First-principles data

orthorhombic V₄Mn₃Fe (space group Pmmm) / r²SCAN / stiffness matrix element C11 202 GPa / stiffness matrix element C12 40.9 GPa / stiffness matrix element C13 43.9 GPa / stiffness matrix element C22 218 GPa / stiffness matrix element C23 41.0 GPa / stiffness matrix element C33 216 GPa
tetragonal CoRhAs (space group P4/nmm) / r²SCAN / density of states at the Fermi energy 0.56 per eV per atom
Zr2Se2S (space group C2/c) / r²SCAN / ε1 at 633 nm 2.4 / dielectric loss factor ε″ at 633 nm wavelength 6.4
orthorhombic SrZnHf₂N₄ (space group Cmcm) / r²SCAN / effective longitudinal optical phonon frequency 62 meV
trigonal Mg₃NbCo₈ (space group P3m1) / r²SCAN / magnetization 0.91 T / spin polarization at the Fermi level -47 %
Tl3YBi2S6 (space group C2/m) / r2SCAN shifted to the HSE06 gap + SOC / theoretical energy difference ΔE (absorption onset minus band gap) 0.49 eV / photon energy at which the direct absorption coefficient reaches 10 μm⁻¹ 1.91 eV / direct contribution to the absorption coefficient at 589 nm 17 per μm / η_max of an ideal 0.5 μm thick solar cell (direct transitions only) 19.3 %
tetragonal ordered SrTe₀.₈S₀.₂ (space group I4/mmm), holes in the valence band / r2SCAN + SOC / peak relaxation-time-normalized power factor at 300 K 3.0 ×10¹⁰ W/(m K² s) / peak relaxation-time-normalized power factor at 600 K 8.9 ×10¹⁰ W/(m K² s) / peak relaxation-time-normalized power factor at 900 K 17 ×10¹⁰ W/(m K² s)
a-Lu₀.₇Hf₀.₃O₁.₆₅ in contact with silicon / dielectric-dependent PBE0 (remark: a learned potential made the glass; this method failed its lab check) / theoretical insulator band gap 5.792 eV